First-principles data

Negative charge carriers (e⁻) in Ge1 O5 Pb3 [#4] was studied in HSE06 with spin–orbit coupling, where its Seebeck coefficient S at T = 300 K and doping concentration 1e+18 cm⁻³ equals -484 μV/K, its Seebeck coefficient S at T = 300 K and doping concentration 1e+19 cm⁻³ equals -288 μV/K, its Seebeck coefficient S at T = 300 K and doping concentration 1e+20 cm⁻³ equals -113 μV/K and its Seebeck coefficient S at T = 300 K and doping concentration 1e+21 cm⁻³ equals -34 μV/K. Within HSE06 with spin–orbit coupling, negative charge carriers (e⁻) in B1 Ba3 O7 P1 [#186] is found to have a Seebeck coefficient S at T = 300 K and doping concentration 1e+18 cm⁻³ of -441 μV/K, a Seebeck coefficient S at T = 300 K and doping concentration 1e+19 cm⁻³ of -248 μV/K, a Seebeck coefficient S at T = 300 K and doping concentration 1e+20 cm⁻³ of -86 μV/K and a Seebeck coefficient S at T = 300 K and doping concentration 1e+21 cm⁻³ of -15 μV/K. Within HSE06 with spin–orbit coupling, electrons in SrCuSeF [P4/nmm] is found to have a Seebeck coefficient S at T = 300 K and doping concentration 1e+18 cm⁻³ of -332 μV/K, a Seebeck coefficient S at T = 300 K and doping concentration 1e+19 cm⁻³ of -152 μV/K and a Seebeck coefficient S at T = 300 K and doping concentration 1e+20 cm⁻³ of -42 μV/K. Within r2SCAN with spin–orbit coupling, positive charge carriers (holes) in Ba1 Cd1 Sb2 [#139] (remark: The undoped crystal's own electrons and holes change the coefficient by 10 μV/K or more up to 10²⁰ per cm³ at 300 K, up to 10²¹ at 600 K and up to 10²¹ at 900 K, and the second set's often at heavier doping and lower temperature too. Those values, of which some even have their sign reversed, hang on the overlap, and on giving electrons and holes the same relaxation time. r2SCAN can close a real gap) is found to have a Seebeck coefficient S at T = 300 K and doping concentration 1e+18 cm⁻³ of 0 μV/K. Holes in NaAl(CO3)(OH)2 [Imma] was studied in r2SCAN with spin–orbit coupling (remark: The holes are so heavy that they may hop rather than move in bands, which the calculation assumes), where its Seebeck coefficient S at T = 300 K and doping concentration 1e+18 cm⁻³ equals 763 μV/K, its Seebeck coefficient S at T = 300 K and doping concentration 1e+19 cm⁻³ equals 564 μV/K, its Seebeck coefficient S at T = 300 K and doping concentration 1e+20 cm⁻³ equals 366 μV/K and its Seebeck coefficient S at T = 300 K and doping concentration 1e+21 cm⁻³ equals 172 μV/K. Positive charge carriers (holes) in Bi1 Hf2 In1 Pd2 [#122] was studied in HSE06 with spin–orbit coupling, where its Seebeck coefficient S at T = 300 K and doping concentration 1e+18 cm⁻³ equals 572 μV/K, its Seebeck coefficient S at T = 300 K and doping concentration 1e+19 cm⁻³ equals 374 μV/K, its Seebeck coefficient S at T = 300 K and doping concentration 1e+20 cm⁻³ equals 183 μV/K and its Seebeck coefficient S at T = 300 K and doping concentration 1e+21 cm⁻³ equals 50 μV/K. Within HSE06 with spin–orbit coupling, positive charge carriers (holes) in Be1 P2 Sn1 [#122] is found to have a Seebeck coefficient S at T = 300 K and doping concentration 1e+18 cm⁻³ of 448 μV/K, a Seebeck coefficient S at T = 300 K and doping concentration 1e+19 cm⁻³ of 264 μV/K, a Seebeck coefficient S at T = 300 K and doping concentration 1e+20 cm⁻³ of 118 μV/K and a Seebeck coefficient S at T = 300 K and doping concentration 1e+21 cm⁻³ of 40 μV/K. Within r2SCAN with spin–orbit coupling, positive charge carriers (holes) in As1 B2 Ir5 Mg2 [#127] (remark: The undoped crystal's own electrons and holes change the coefficient by 10 μV/K or more up to 10²¹ per cm³ at 300 K, up to 10²¹ at 600 K and up to 10²¹ at 900 K, and the second set's often at heavier doping and lower temperature too. Those values, of which some even have their sign reversed, hang on the overlap, and on giving electrons and holes the same relaxation time. r2SCAN can close a real gap) is found to have a Seebeck coefficient S at T = 300 K and doping concentration 1e+18 cm⁻³ of -3 μV/K, a Seebeck coefficient S at T = 300 K and doping concentration 1e+19 cm⁻³ of -3 μV/K, a Seebeck coefficient S at T = 300 K and doping concentration 1e+20 cm⁻³ of -3 μV/K and a Seebeck coefficient S at T = 300 K and doping concentration 1e+21 cm⁻³ of -3 μV/K. Holes in ceria (CeO2) [Fm-3m] was studied in r2SCAN with spin–orbit coupling, where its Seebeck coefficient S at T = 300 K and doping concentration 1e+18 cm⁻³ equals 762 μV/K, its Seebeck coefficient S at T = 300 K and doping concentration 1e+19 cm⁻³ equals 564 μV/K, its Seebeck coefficient S at T = 300 K and doping concentration 1e+20 cm⁻³ equals 367 μV/K and its Seebeck coefficient S at T = 300 K and doping concentration 1e+21 cm⁻³ equals 180 μV/K. Positive charge carriers (holes) in B36 C1 Mg3 Si9 [#160] was studied in r2SCAN with spin–orbit coupling (remark: The undoped crystal's own electrons and holes change the coefficient by 10 μV/K or more up to 10¹⁸ per cm³ at 900 K, and the second set's often at heavier doping and lower temperature too. Those values hang on the gap, and on giving electrons and holes the same relaxation time. r2SCAN usually makes a gap too narrow. HSE06 gives these bands a gap of 1.64 eV), where its Seebeck coefficient S at T = 300 K and doping concentration 1e+18 cm⁻³ equals 585 μV/K, its Seebeck coefficient S at T = 300 K and doping concentration 1e+19 cm⁻³ equals 387 μV/K, its Seebeck coefficient S at T = 300 K and doping concentration 1e+20 cm⁻³ equals 196 μV/K and its Seebeck coefficient S at T = 300 K and doping concentration 1e+21 cm⁻³ equals 43 μV/K. Within HSE06 with spin–orbit coupling, negative charge carriers (e⁻) in F1 Sb1 Sr1 Zn1 [#129] is found to have a Seebeck coefficient S at T = 300 K and doping concentration 1e+18 cm⁻³ of -374 μV/K, a Seebeck coefficient S at T = 300 K and doping concentration 1e+19 cm⁻³ of -188 μV/K and a Seebeck coefficient S at T = 300 K and doping concentration 1e+20 cm⁻³ of -41 μV/K. Positive charge carriers (holes) in Ba1 Mg1 Si1 [#62] was studied in HSE06 with spin–orbit coupling, where its Seebeck coefficient S at T = 300 K and doping concentration 1e+18 cm⁻³ equals 545 μV/K, its Seebeck coefficient S at T = 300 K and doping concentration 1e+19 cm⁻³ equals 349 μV/K, its Seebeck coefficient S at T = 300 K and doping concentration 1e+20 cm⁻³ equals 158 μV/K and its Seebeck coefficient S at T = 300 K and doping concentration 1e+21 cm⁻³ equals 37 μV/K. Holes in RbSmSe2 [R-3m] was studied in hybrid DFT (HSE06), where its Seebeck coefficient S at T = 300 K and doping concentration 1e+18 cm⁻³ equals 537 μV/K, its Seebeck coefficient S at T = 300 K and doping concentration 1e+19 cm⁻³ equals 340 μV/K, its Seebeck coefficient S at T = 300 K and doping concentration 1e+20 cm⁻³ equals 159 μV/K and its Seebeck coefficient S at T = 300 K and doping concentration 1e+21 cm⁻³ equals 35 μV/K. Positive charge carriers (holes) in mohite (Cu2SnS3) was studied in r2SCAN with spin–orbit coupling (remark: The undoped crystal's own electrons and holes change the coefficient by 10 μV/K or more up to 10¹⁹ per cm³ at 300 K, up to 10²⁰ at 600 K and up to 10²⁰ at 900 K, and the second set's often at heavier doping and lower temperature too. Those values, of which some even have their sign reversed, hang on the gap, and on giving electrons and holes the same relaxation time. r2SCAN usually makes a gap too narrow. HSE06 gives these bands a gap of 0.57 eV), where its Seebeck coefficient S at T = 300 K and doping concentration 1e+18 cm⁻³ equals -7 μV/K, its Seebeck coefficient S at T = 300 K and doping concentration 1e+19 cm⁻³ equals 118 μV/K, its Seebeck coefficient S at T = 300 K and doping concentration 1e+20 cm⁻³ equals 143 μV/K and its Seebeck coefficient S at T = 300 K and doping concentration 1e+21 cm⁻³ equals 67 μV/K. Within HSE06 with spin–orbit coupling, positive charge carriers (holes) in Mo3 S4 Se4 W1 [#156] is found to have a Seebeck coefficient S at T = 300 K and doping concentration 1e+18 cm⁻³ of 496 μV/K, a Seebeck coefficient S at T = 300 K and doping concentration 1e+19 cm⁻³ of 303 μV/K, a Seebeck coefficient S at T = 300 K and doping concentration 1e+20 cm⁻³ of 141 μV/K and a Seebeck coefficient S at T = 300 K and doping concentration 1e+21 cm⁻³ of 34 μV/K. Within r2SCAN with spin–orbit coupling, positive charge carriers (holes) in N4 Si1 Sn1 Zn2 [#31] is found to have a Seebeck coefficient S at T = 300 K and doping concentration 1e+18 cm⁻³ of 610 μV/K, a Seebeck coefficient S at T = 300 K and doping concentration 1e+19 cm⁻³ of 413 μV/K, a Seebeck coefficient S at T = 300 K and doping concentration 1e+20 cm⁻³ of 224 μV/K and a Seebeck coefficient S at T = 300 K and doping concentration 1e+21 cm⁻³ of 75 μV/K. Negative charge carriers (e⁻) in rock-salt BaSe was studied in HSE06 with spin–orbit coupling, where its Seebeck coefficient S at T = 300 K and doping concentration 1e+18 cm⁻³ equals -493 μV/K, its Seebeck coefficient S at T = 300 K and doping concentration 1e+19 cm⁻³ equals -298 μV/K, its Seebeck coefficient S at T = 300 K and doping concentration 1e+20 cm⁻³ equals -123 μV/K and its Seebeck coefficient S at T = 300 K and doping concentration 1e+21 cm⁻³ equals -31 μV/K. Within HSE06 with spin–orbit coupling, positive charge carriers (holes) in ordered GeTe0.8Se0.2 [#139] is found to have a Seebeck coefficient S at T = 300 K and doping concentration 1e+18 cm⁻³ of 262 μV/K, a Seebeck coefficient S at T = 300 K and doping concentration 1e+19 cm⁻³ of 132 μV/K, a Seebeck coefficient S at T = 300 K and doping concentration 1e+20 cm⁻³ of 101 μV/K and a Seebeck coefficient S at T = 300 K and doping concentration 1e+21 cm⁻³ of 33 μV/K. Negative charge carriers (e⁻) in InTe-I was studied in HSE06 with spin–orbit coupling, where its Seebeck coefficient S at T = 300 K and doping concentration 1e+18 cm⁻³ equals -302 μV/K, its Seebeck coefficient S at T = 300 K and doping concentration 1e+19 cm⁻³ equals -251 μV/K, its Seebeck coefficient S at T = 300 K and doping concentration 1e+20 cm⁻³ equals -101 μV/K and its Seebeck coefficient S at T = 300 K and doping concentration 1e+21 cm⁻³ equals -39 μV/K. Positive charge carriers (holes) in Ba1 Pb1 [#63] was studied in r2SCAN with spin–orbit coupling (remark: The undoped crystal's own electrons and holes change the coefficient by 10 μV/K or more up to 10²¹ per cm³ at 300 K, up to 10²¹ at 600 K and up to 10²¹ at 900 K, and the second set's often at heavier doping and lower temperature too. Those values, of which some even have their sign reversed, hang on the overlap, and on giving electrons and holes the same relaxation time. r2SCAN can close a real gap. HSE06 gives these bands no gap), where its Seebeck coefficient S at T = 300 K and doping concentration 1e+18 cm⁻³ equals -8 μV/K, its Seebeck coefficient S at T = 300 K and doping concentration 1e+19 cm⁻³ equals -8 μV/K, its Seebeck coefficient S at T = 300 K and doping concentration 1e+20 cm⁻³ equals -7 μV/K and its Seebeck coefficient S at T = 300 K and doping concentration 1e+21 cm⁻³ equals -1 μV/K. Holes in ZrNiSi [Pnma] was studied in HSE06 with spin–orbit coupling, where its Seebeck coefficient S at T = 300 K and doping concentration 1e+18 cm⁻³ equals -25 μV/K, its Seebeck coefficient S at T = 300 K and doping concentration 1e+19 cm⁻³ equals -25 μV/K, its Seebeck coefficient S at T = 300 K and doping concentration 1e+20 cm⁻³ equals -22 μV/K and its Seebeck coefficient S at T = 300 K and doping concentration 1e+21 cm⁻³ equals 34 μV/K. Positive charge carriers (holes) in Mg1 Sm1 Tl1 [#189] was studied in r2SCAN with spin–orbit coupling (remark: The undoped crystal's own electrons and holes change the coefficient by 10 μV/K or more up to 10²⁰ per cm³ at 300 K, up to 10²⁰ at 600 K and up to 10²¹ at 900 K, and the second set's often at heavier doping and lower temperature too. Those values, of which some even have their sign reversed, hang on the overlap, and on giving electrons and holes the same relaxation time. r2SCAN can close a real gap. In the DFT code and without spin-orbit coupling, HSE06 gives these bands no gap), where its Seebeck coefficient S at T = 300 K and doping concentration 1e+18 cm⁻³ equals -40 μV/K, its Seebeck coefficient S at T = 300 K and doping concentration 1e+19 cm⁻³ equals -40 μV/K, its Seebeck coefficient S at T = 300 K and doping concentration 1e+20 cm⁻³ equals -28 μV/K and its Seebeck coefficient S at T = 300 K and doping concentration 1e+21 cm⁻³ equals 28 μV/K. Negative charge carriers (e⁻) in Ba1 Sn1 Sr1 [#62] was studied in r2SCAN with spin–orbit coupling (remark: The undoped crystal's own electrons and holes change the coefficient by 10 μV/K or more up to 10¹⁹ per cm³ at 600 K and up to 10²⁰ at 900 K, and the second set's often at heavier doping and lower temperature too. Those values hang on the gap, and on giving electrons and holes the same relaxation time. r2SCAN usually makes a gap too narrow. HSE06 gives these bands a gap of 0.33 eV), where its Seebeck coefficient S at T = 300 K and doping concentration 1e+18 cm⁻³ equals -412 μV/K, its Seebeck coefficient S at T = 300 K and doping concentration 1e+19 cm⁻³ equals -226 μV/K, its Seebeck coefficient S at T = 300 K and doping concentration 1e+20 cm⁻³ equals -95 μV/K and its Seebeck coefficient S at T = 300 K and doping concentration 1e+21 cm⁻³ equals -38 μV/K. Within r2SCAN with spin–orbit coupling, positive charge carriers (holes) in 1T-HfSe2 (remark: The undoped crystal's own electrons and holes change the coefficient by 10 μV/K or more up to 10¹⁸ per cm³ at 600 K and up to 10¹⁹ at 900 K, and the second set's often at heavier doping and lower temperature too. Those values hang on the gap, and on giving electrons and holes the same relaxation time. r2SCAN usually makes a gap too narrow. HSE06 gives these bands a gap of 0.96 eV) is found to have a Seebeck coefficient S at T = 300 K and doping concentration 1e+18 cm⁻³ of 462 μV/K, a Seebeck coefficient S at T = 300 K and doping concentration 1e+19 cm⁻³ of 274 μV/K, a Seebeck coefficient S at T = 300 K and doping concentration 1e+20 cm⁻³ of 120 μV/K and a Seebeck coefficient S at T = 300 K and doping concentration 1e+21 cm⁻³ of 30 μV/K. Within r2SCAN with spin–orbit coupling, positive charge carriers (holes) in ordered Mg0.8Cd0.2Te [#156] is found to have a Seebeck coefficient S at T = 300 K and doping concentration 1e+18 cm⁻³ of 359 μV/K, a Seebeck coefficient S at T = 300 K and doping concentration 1e+19 cm⁻³ of 170 μV/K, a Seebeck coefficient S at T = 300 K and doping concentration 1e+20 cm⁻³ of 63 μV/K and a Seebeck coefficient S at T = 300 K and doping concentration 1e+21 cm⁻³ of 25 μV/K. Negative charge carriers (e⁻) in MgZn2-type HfAl2 was studied in r2SCAN with spin–orbit coupling (remark: The undoped crystal's own electrons and holes change the coefficient by 10 μV/K or more up to 10²¹ per cm³ at 300 K, up to 10²¹ at 600 K and up to 10²¹ at 900 K, and the second set's often at heavier doping and lower temperature too. Those values hang on the overlap, and on giving electrons and holes the same relaxation time. HSE06 gives these bands no gap), where its Seebeck coefficient S at T = 300 K and doping concentration 1e+18 cm⁻³ equals -12 μV/K, its Seebeck coefficient S at T = 300 K and doping concentration 1e+19 cm⁻³ equals -12 μV/K, its Seebeck coefficient S at T = 300 K and doping concentration 1e+20 cm⁻³ equals -16 μV/K and its Seebeck coefficient S at T = 300 K and doping concentration 1e+21 cm⁻³ equals -31 μV/K. Holes in LaGaO3 [Pm-3m] was studied in r2SCAN with spin–orbit coupling, where its Seebeck coefficient S at T = 300 K and doping concentration 1e+18 cm⁻³ equals 854 μV/K, its Seebeck coefficient S at T = 300 K and doping concentration 1e+19 cm⁻³ equals 656 μV/K, its Seebeck coefficient S at T = 300 K and doping concentration 1e+20 cm⁻³ equals 458 μV/K and its Seebeck coefficient S at T = 300 K and doping concentration 1e+21 cm⁻³ equals 262 μV/K. Positive charge carriers (holes) in Ba2 H7 O7 Tl1 [#15] was studied in HSE06 with spin–orbit coupling (remark: The holes are so heavy that they may hop rather than move in bands, which the calculation assumes), where its Seebeck coefficient S at T = 300 K and doping concentration 1e+18 cm⁻³ equals 703 μV/K, its Seebeck coefficient S at T = 300 K and doping concentration 1e+19 cm⁻³ equals 504 μV/K, its Seebeck coefficient S at T = 300 K and doping concentration 1e+20 cm⁻³ equals 307 μV/K and its Seebeck coefficient S at T = 300 K and doping concentration 1e+21 cm⁻³ equals 117 μV/K. Within HSE06 with spin–orbit coupling, negative charge carriers (e⁻) in Hf1 Ru2 Si1 [#225] is found to have a Seebeck coefficient S at T = 300 K and doping concentration 1e+18 cm⁻³ of -686 μV/K, a Seebeck coefficient S at T = 300 K and doping concentration 1e+19 cm⁻³ of -487 μV/K, a Seebeck coefficient S at T = 300 K and doping concentration 1e+20 cm⁻³ of -291 μV/K and a Seebeck coefficient S at T = 300 K and doping concentration 1e+21 cm⁻³ of -110 μV/K. Negative charge carriers (e⁻) in ordered Sn0.75Ge0.25O2 [#71] was studied in HSE06 with spin–orbit coupling, where its Seebeck coefficient S at T = 300 K and doping concentration 1e+18 cm⁻³ equals -308 μV/K, its Seebeck coefficient S at T = 300 K and doping concentration 1e+19 cm⁻³ equals -131 μV/K and its Seebeck coefficient S at T = 300 K and doping concentration 1e+20 cm⁻³ equals -34 μV/K. Within r2SCAN with spin–orbit coupling, positive charge carriers (holes) in Ba1 O3 Ti1 [#11] is found to have a Seebeck coefficient S at T = 300 K and doping concentration 1e+18 cm⁻³ of 664 μV/K, a Seebeck coefficient S at T = 300 K and doping concentration 1e+19 cm⁻³ of 466 μV/K, a Seebeck coefficient S at T = 300 K and doping concentration 1e+20 cm⁻³ of 271 μV/K and a Seebeck coefficient S at T = 300 K and doping concentration 1e+21 cm⁻³ of 107 μV/K. Within r2SCAN with spin–orbit coupling, positive charge carriers (holes) in Mo1 Te2 [#11] (remark: The undoped crystal's own electrons and holes change the coefficient by 10 μV/K or more up to 10²⁰ per cm³ at 300 K, up to 10²¹ at 600 K and up to 10²¹ at 900 K, and the second set's often at heavier doping and lower temperature too. Those values, of which some even have their sign reversed, hang on the overlap, and on giving electrons and holes the same relaxation time. r2SCAN can close a real gap. HSE06 gives these bands no gap) is found to have a Seebeck coefficient S at T = 300 K and doping concentration 1e+18 cm⁻³ of -16 μV/K, a Seebeck coefficient S at T = 300 K and doping concentration 1e+19 cm⁻³ of -15 μV/K, a Seebeck coefficient S at T = 300 K and doping concentration 1e+20 cm⁻³ of 3 μV/K and a Seebeck coefficient S at T = 300 K and doping concentration 1e+21 cm⁻³ of 66 μV/K.